DFT results

Calculations on Na2MnRh2Se6 in C2/m with r²SCAN yield an electron mass (along b) of 1.7 m_e, an electron mass (at 2° from a) of 2.1 m_e and an electron mass (at 2° from the normal to the ab plane) of 2.5 m_e. With r2SCAN+rVV10, we obtain for rubidium silver indium arsenide (Rb2AgInAs2) in No. 72 an electron mass (along c) of 0.10 m_e, an electron mass (along a) of 0.11 m_e and an electron mass (along b) of 0.17 m_e. With r2SCAN+rVV10, we obtain for cesium terbium zinc sulfide (CsTbZnS3) in No. 63 an electron mass (along a) of 0.29 m_e, an electron mass (along c) of 1.4 m_e and an electron mass (along b) of 1.8 m_e. Calculations on magnesium cadmium zinc telluride (MgCd2ZnTe4) in No. 82 with r2SCAN+rVV10 yield an electron mass (in the ab plane) of 0.14 m_e and an electron mass (along c) of 0.14 m_e. With r2SCAN+rVV10, we obtain for Tl2PdCl4 in P4/mmm an electron mass (in the ab plane) of 0.68 m_e and an electron mass (along c) of 3.8 m_e. Calculations on MgTeO3·6H2O in No. 146 with r2SCAN+rVV10 yield an electron mass (in the ab plane) of 2.5 m_e and an electron mass (along c) of 1.6 m_e. With r2SCAN+rVV10, we obtain for C12H9ClN2O4S in No. 9 an electron mass (along b) of 3.5 m_e and an electron mass (along a) of 4.3 m_e. Calculations on Fr2KCmF6 in No. 87 with r²SCAN yield an electron mass (in the ab plane) of 0.42 m_e and an electron mass (along c) of 0.44 m_e. Calculations on TaRhS4 in Pmn21 with r2SCAN+rVV10 yield an electron mass (along a) of 0.45 m_e, an electron mass (along c) of 6.6 m_e and an electron mass (along b) of 10 m_e. With r²SCAN, we obtain for Sr2EuSbO6 in P21/c an electron mass (along b) of 7.5 m_e, an electron mass (at 7° from a) of 27 m_e and an electron mass (at 7° from the normal to the ab plane) of 38 m_e. Calculations on CH4NaO7P2Sm in No. 14 with r2SCAN+rVV10 yield an electron mass (at 20° from a) of 0.61 m_e, an electron mass (along b) of 0.65 m_e and an electron mass (at 20° from the normal to the ab plane) of 0.66 m_e. Calculations on GdLuCu2O2S2 in P4mm with r²SCAN yield an electron mass (in the ab plane) of 0.29 m_e and an electron mass (along c) of 0.57 m_e. With r²SCAN, we obtain for zirconium iron nickel antimonide (Zr2FeNiSb2) in No. 122 an electron mass (in the ab plane) of 0.85 m_e and an electron mass (along c) of 1.4 m_e. Calculations on C8H6O4S2W in No. 2 with r2SCAN+rVV10 yield an electron mass (at 6° from the normal to the bc plane) of 3.6 m_e, an electron mass (at 6° from [011]) of 6.3 m_e and an electron mass (at 23° from b) of 20 m_e. With r²SCAN, we obtain for BaSr2(AsO4)2 in No. 166 an electron mass (in the ab plane) of 0.45 m_e and an electron mass (along c) of 0.41 m_e. With r2SCAN+rVV10, we obtain for Sb2TeSe2 in Pnma an electron mass (along b) of 0.087 m_e, an electron mass (along c) of 0.60 m_e and an electron mass (along a) of 1.0 m_e. Calculations on LiAgS4O14 in P-1 with r²SCAN yield an electron mass (at 4° from [101]) of 3.1 m_e and an electron mass (at 4° from the normal to the ac plane) of 47 m_e. Calculations on thallium gallium titanium chloride (Tl2GaTiCl6) in No. 2 with r2SCAN+U+rVV10 yield an electron mass (at 8° from [101]) of 1.5 m_e, an electron mass (at 16° from [10−1]) of 2.8 m_e and an electron mass (at 16° from the normal to the ac plane) of 10 m_e. Calculations on C10H10Cl6OZr in P-1 with r2SCAN+rVV10 yield an electron mass (at 14° from [01−1]) of 7.3 m_e and an electron mass (at 19° from the normal to the bc plane) of 30 m_e. With r²SCAN, we obtain for Pr2US5 in Pnma an electron mass (along a) of 0.73 m_e, an electron mass (along b) of 0.75 m_e and an electron mass (along c) of 0.97 m_e. Calculations on rubidium lithium aluminum hydride (Rb2LiAlH6) in No. 164 with r²SCAN yield an electron mass (in the ab plane) of 0.44 m_e and an electron mass (along c) of 0.51 m_e. With r2SCAN+rVV10, we obtain for Ce4Te3S4 in No. 12 an electron mass (along [10−1]) of 0.50 m_e, an electron mass (along [101]) of 1.4 m_e and an electron mass (along b) of 2.1 m_e. With r2SCAN+rVV10, we obtain for C4H5GdN2O7S in No. 14 an electron mass (at 2° from c) of 25 m_e. With r²SCAN, we obtain for tantalum oxide (Ta2O5) in No. 12 an electron mass (at 24° from [101]) of 0.59 m_e, an electron mass (along b) of 0.71 m_e and an electron mass (at 5° from [10−1]) of 1.8 m_e.